First-principles data

Compound & Space group & Theory & Result \\
\hline
LiSbO$_2$ & P4/nmm, no. 129 & HSE06+D3 & computed band gap 1.70 eV \\
K2UPuS6 & P21/c & r2SCAN+rVV10 & average volume per atom 26.6 Å3/atom \\